Calculated properties

Q: What does PBEsol+DMFT give for CaCoSb2 [P4/nmm]?
A: The maximum PM-phase persistent d-shell moment is 0.395 μ_B and the maximum short-time (τ = 0) d-shell moment is 1.397 μ_B.

Q: What does PBEsol+DMFT give for BaRhCoSn2 [P4/nmm] (on the lattice of BaRhIrSn2)?
A: The maximum PM-phase persistent d-shell moment is 0.591 μ_B, the maximum short-time (τ = 0) d-shell moment is 1.493 μ_B and the ratio of the quasiparticle effective mass to the band mass is 1.503.